| formula | theory | remark | electron barrier [eV] | hole barrier [eV] |
|---|---|---|---|---|
| Im-3m Nb(100) on I4/mcm BaTe2(112) | r²SCAN+rVV10 with HSE06 band edges | this method failed a lab check: a barrier's change between two metals on one substrate | 1.03 | 0.0510 |